With r²SCAN, we obtain for cubic TaMnRuSn (F-43m) a maximum longitudinal piezoelectric stress coefficient of 0.58 C m⁻², a maximum longitudinal piezoelectric strain constant of 2.2 pC/N, a maximum shear piezoelectric coefficient d of 3.9 pC/N, an absolute hydrostatic piezoelectric constant d<sub>h</sub> of 0.0 pC/N, a largest longitudinal piezoelectric voltage constant of 4.2 mV m/N and a largest electromechanical coupling k_t² of 0.2 %. With r2SCAN+rVV10 and r2SCAN, we obtain for monoclinic Ag<sub>2</sub>CdSiTe<sub>2</sub>Se<sub>2</sub> (C2) a maximum longitudinal piezoelectric stress coefficient of 0.24 C m⁻², a maximum longitudinal piezoelectric strain constant of 6.7 pC/N, a maximum shear piezoelectric coefficient d of 11.6 pC/N, an absolute hydrostatic piezoelectric constant d<sub>h</sub> of 0.7 pC/N, a largest longitudinal piezoelectric voltage constant of 68.4 mV m/N and a largest electromechanical coupling k_t² of 0.9 %. Calculations on triclinic BaBi<sub>2</sub>F<sub>12</sub> (P1) with r2SCAN+rVV10 and r2SCAN yield a maximum longitudinal piezoelectric stress coefficient of 0.74 C m⁻², an absolute hydrostatic piezoelectric constant d<sub>h</sub> of 7.8 pC/N, a largest electromechanical coupling k_t² of 15.0 %, a maximum clamped-film piezoelectric constant e<sub>31</sub>,f of 0.62 C m⁻² and a highest figure of merit for piezoelectric energy harvesting of 5.7 GPa. With r²SCAN, we obtain for benitoite-type BaSi<sub>4</sub>O<sub>9</sub> a maximum longitudinal piezoelectric stress coefficient of 0.00 C m⁻², a maximum longitudinal piezoelectric strain constant of 0.0 pC/N, a maximum shear piezoelectric coefficient d of 0.0 pC/N, an absolute hydrostatic piezoelectric constant d<sub>h</sub> of 0.0 pC/N, a largest longitudinal piezoelectric voltage constant of 0.4 mV m/N and a largest electromechanical coupling k_t² of 0.0 %. Calculations on triclinic BaAu<sub>2</sub>SnSe<sub>3</sub>S (P1) with r2SCAN+rVV10 and r2SCAN yield a maximum longitudinal piezoelectric stress coefficient of 0.19 C m⁻², a maximum longitudinal piezoelectric strain constant of 12.5 pC/N, a maximum shear piezoelectric coefficient d of 17.6 pC/N, an absolute hydrostatic piezoelectric constant d<sub>h</sub> of 2.4 pC/N, a largest longitudinal piezoelectric voltage constant of 91.3 mV m/N and a largest electromechanical coupling k_t² of 0.6 %. With r2SCAN+U and HSE06, we obtain for monoclinic Ba<sub>3</sub>MgMo<sub>2</sub>O<sub>9</sub> (C2) a maximum longitudinal piezoelectric stress coefficient of 0.79 C m⁻², a maximum longitudinal piezoelectric strain constant of 3.7 pC/N, a maximum shear piezoelectric coefficient d of 6.2 pC/N, an absolute hydrostatic piezoelectric constant d<sub>h</sub> of 4.6 pC/N, a largest longitudinal piezoelectric voltage constant of 17.2 mV m/N and a largest electromechanical coupling k_t² of 1.2 %.